Calculated properties

At the r2SCAN+rVV10 level, C3H5KN4O3S (P21/c) shows a mean electron mass of 9.20 m_e.
At the r2SCAN+DMFT at 600 K with a fixed double counting level, tetragonal CoPdZn₂ (P4/mmm) (double counting: fixed, bands: r2scan, kelvin: 600) shows a magnetic ions' share of the states at the poorer edge of the gap by DMFT, taken as 0 if there is no gap or a wide band sets it of 0.00 %.
According to DFT-r2SCAN, CaCrOsP2 (I-4m2) has a nearest neighbours (Cr–P) of 2.35 Å, a nearest neighbours (Os–P) of 2.35 Å and a nearest neighbours (Ca–P) of 3.10 Å.
According to DFT-r2SCAN, monoclinic Zn₂(BO₃)(OH) (P2₁) (remark: signs depend on the cell's orientation) has a piezoelectric strain coefficient (d34) of 2.1 pC/N and a piezoelectric strain coefficient (d36) of 2.0 pC/N.
At the DFT-PBEsol level, trigonal Ti₅TaAl₂C₄ (P3̄m1) (remark: without LO-TO splitting) shows a top optical phonon of 672 cm-1.
At the r2SCAN+rVV10 level, amorphous Si77Al13La10 oxide (remark: a learned potential made the glass; the cells have voids) shows a mean Born charge (Al) of 2.71 e, a mean Born charge (La) of 3.74 e, a mean Born charge (O) of -1.70 e and a mean Born charge (Si) of 3.22 e.
According to DFT-r2SCAN, tetragonal Zr₄Ga₅Al (P4/m) (remark: metallic, and in good metals electrons carry most of the heat) has a bulk over shear modulus of 1.49, a longitudinal sound speed of 5.42 km/s, a transverse sound speed of 3.22 km/s, a mean sound speed of 3.57 km/s, a Debye temperature of 403 K and a minimum lattice thermal conductivity of 0.95 W/(m K).
According to DFT-HSE06, rhombohedral RbTl₂Np₃O₁₂ (R3̄m) has a computed band gap of 2.3 eV.
At the r2SCAN+rVV10 level, the Al(111)/AlF₃(011̄2) (rhombohedral trifluoride structure) interface (remark: this method failed a lab check: a work of adhesion's change between two substrates) shows a work of separation of 0.50 J/m², a work of adhesion (at most twice the metal's surface energy) of 0.50 J/m² and a contact angle of 121 degrees.
According to DFT-PBEsol, BeCdHgS3 (Cm) has a transverse speed of sound in a polycrystal of 2.145 km/s and an elastic Debye temperature of 260.5 K.
According to DFT-r2SCAN, orthorhombic Sc₂ZrRh₃Ge₃ (Amm2) has a plasma frequency of 3.76 eV, a rms Fermi velocity of 4.28 ×10⁵ m/s, a resistivity times mean free path of 16.0 ×10⁻¹⁶ Ω m², a lowest plasma frequency of 1.76 eV, a highest plasma frequency of 5.91 eV and a resistivity times mean free path along best axis of 6.94 ×10⁻¹⁶ Ω m².
According to r2SCAN shifted to the HSE06 gap, tetragonal Rb₂KCuF₆ (I4/m) has an onset of direct absorption at 1 per μm of 4.38 eV, a computed onset above band gap of 0.00 eV, an onset of direct absorption at 10 per μm of 4.41 eV, a direct absorption at 589 nm of 0.00 per μm and an efficiency of an ideal solar cell 0.5 μm thick by direct absorption of 0.0 %.
According to DFT-PBEsol, NaCl-type SnAs (external pressure of 2 GPa) (remark: without LO-TO splitting) has a top optical phonon of 107 cm-1.
According to DFT-r2SCAN, orthorhombic PtRhTe₂ (Amm2) has an energy of formation of -0.2 eV/atom.
At the SevenNet-0+D3(BJ) (machine-learned potential) level, gittinsite (CaZrSi₂O₇) shows an energy of formation of -3.2 eV/atom.
At the DFT-r2SCAN level, zirconium diffusing interstitially in GaAs (zinc-blende, q = +2, unpaired electrons: 2) (remark: The search reached its limit of time before it had tried every likely hop, so a lower path is likelier than usual; If the spin changes on the way, to 0 unpaired electrons, the barrier in r2SCAN could be as low as 1.20 eV; If the spin changes on the way, to 0 unpaired electrons, the barrier in HSE06 could be as low as 1.32 eV) shows a migration barrier (in all three dimensions) of 1.81 eV.
At the G₀W₀@r2SCAN (with r2SCAN's spin-orbit coupling added) level, triclinic Li₂W₄O₈I₃Br₇ (P1̄) shows a computed least direct gap by G0W0 with spin-orbit coupling of 1.20 eV and a computed excess of the least direct gap over the band gap by G0W0 with spin-orbit coupling of 0.00 eV.
At the DFT-r2SCAN level, rhombohedral LiRuF₆ (R3̄) shows a gap slope with pressure of -26.5 meV/GPa, a computed gap slope with log volume of 0.45 eV, a computed least direct gap slope with log volume of 0.34 eV, a log moment slope with log volume of 0.02 and a hydrostatic bulk modulus of 17.0 GPa.
According to DFT-r2SCAN, tetragonal SrCa₂AlO (P4/mmm) has a mean Bader basin volume (Sr) of 20.1 Å³, a mean Bader basin volume (Ca) of 15.6 Å³, a mean Bader basin volume (Al) of 52.9 Å³ and a mean Bader basin volume (O) of 16.8 Å³.
According to DFT-r2SCAN, rhombohedral HfNbC₂ (R3̄m) has an elastic constant (C11) of 551 GPa, an elastic constant (C12) of 134 GPa, an elastic constant (C13) of 156 GPa, an elastic constant (C33) of 528 GPa, an elastic constant (C44) of 223 GPa and an elastic constant (C14) of 26.8 GPa.
According to r2SCAN+rVV10, orthorhombic Fr₅Am₂S₄ICl₈ (Immm) has a largest spin moment within a sphere of 5.56 μB.
According to DFT-r2SCAN, rhombohedral Sc₂N (R3̄m) has a field gradient Vzz (Sc) of -0.40 ×10²¹ V/m², a field gradient's asymmetry (Sc) of 0.00, a quadrupole coupling size (Sc) of 2.15 MHz, a highest NQR line (Sc) of 0.461 MHz, a field gradient Vzz (N) of 0.74 ×10²¹ V/m² and a field gradient's asymmetry (N) of 0.00.
At the DFT-r2SCAN level, trigonal Zr₄Bi₂AsP (P3̄m1) shows an energy of formation of -1.0 eV/atom.
At the DFT-r2SCAN level, TlCrO4F (C2/m) shows an energy above hull of 39 meV/atom, a cohesive energy of 4.08 eV/atom, a density of 4.91 g/cm³ and a formation energy with spin-orbit coupling of -1.515 eV/atom.